First-principles data

Calculations on SiGe2N4 (I-42d) with PET-OMAD-S+D3(BJ) (machine-learned potential) yield a unit-cell volume (28 atoms) of 295.5 Å³ and a volume per atom of 10.55 Å³.
Calculations on Cd2PbS2Te (P3m1) with r2SCAN yield a unit-cell volume of 191.4 Å³ and a number of formula units Z of 1.
With PBEsol, we obtain for ordered Ga₁.₅Al₀.₅O₃ (R3) a unit-cell volume (hexagonal axes, 30 atoms) of 282.9 Å³.
Calculations on TlCsF₂ (P2₁/m) with r²SCAN+rVV10 yield a unit-cell volume (8 atoms) of 190.0 Å³.
With r2SCAN, we obtain for Fe₄Na₃O₈ (C2) a unit-cell volume of 423.9 Å³, a number of atoms in the cell of 30 and a volume per atom of 14.13 Å³.
With r2SCAN, we obtain for Au₅Sn (F4̄3m) a unit-cell volume of 473.8 Å³ and a number of formula units Z of 4.
Calculations on B1 magnesium monosulfide with LDA yield a unit-cell volume (8 atoms) of 138.0 Å³.
With PBEsol+SOC, we obtain for ScIn (P4/mmm) a unit-cell volume of 43.19 Å³, a number of formula units Z of 1 and a volume per atom of 21.60 Å³.
Calculations on VHg2 (I4/mmm) with MACE-MPA-0 (machine-learned potential) yield a unit-cell volume (6 atoms) of 118.1 Å³.
Calculations on AlReV₂ (P4₂/mmc) with PET-OMat-S (machine-learned potential) yield a unit-cell volume (Z = 2) of 112.1 Å³.
Calculations on Bi₂SnCs₂ (Ibam) with r²SCAN+rVV10 yield a unit-cell volume of 975.2 Å³, a number of formula units Z of 4 and a volume per atom of 48.76 Å³.
Calculations on In₃As₂P (P3m1) with PET-MAD-S 1.6+D3(BJ) (machine-learned potential) yield a unit-cell volume (Z = 1) of 162.5 Å³.
Calculations on FeCoAl2 (I41/amd) with MACE-MPA-0 (machine-learned potential) yield a unit-cell volume (32 atoms) of 370.6 Å³.
Calculations on CdInTlGeTe₄ (I222) with PET-MAD-S 1.6 (machine-learned potential) yield a unit-cell volume (Z = 2) of 517.8 Å³.
With r2SCAN, we obtain for La2NI2Cl (Ibam) a unit-cell volume (24 atoms) of 734.6 Å³ and a volume per atom of 30.61 Å³.
With vdW-DF-cx, we obtain for Ti3W3Al2C4 (P3m1) a unit-cell volume (Z = 1) of 146.1 Å³.
With PET-OMAD-S (machine-learned potential), we obtain for ordered W₀.₅Mo₀.₅O₃ (R3m) a unit-cell volume (hexagonal axes) of 336.8 Å³ and a number of atoms in the cell of 24.
Calculations on Zn₅Cd₂Se₇ (R3m) with MACE-MPA-0 (machine-learned potential) yield a unit-cell volume (hexagonal axes, Z = 3) of 1069 Å³.
With r²SCAN+U, we obtain for CoBe₂CuO₄ (P3̄m1) a unit-cell volume (8 atoms) of 66.40 Å³.
Calculations on RuGa₂O₆ (Pmc2₁) with r2SCAN yield a unit-cell volume of 407.9 Å³ and a number of formula units Z of 4.
Calculations on IrMoTa₆ (I4/mmm) with r2SCAN yield a unit-cell volume (16 atoms) of 273.4 Å³ and a volume per atom of 17.09 Å³.
Calculations on Cu₃O₄ (P1̄) with r2SCAN yield a unit-cell volume of 80.01 Å³, a number of formula units Z of 1 and a volume per atom of 11.43 Å³.
With vdW-DF-cx, we obtain for RuTi (Pnma) a unit-cell volume (Z = 4) of 116.9 Å³ and a volume per atom of 14.61 Å³.
With r2SCAN, we obtain for VBiCa₂O₆ (Cmc2₁) a unit-cell volume of 587.6 Å³ and a number of atoms in the cell of 40.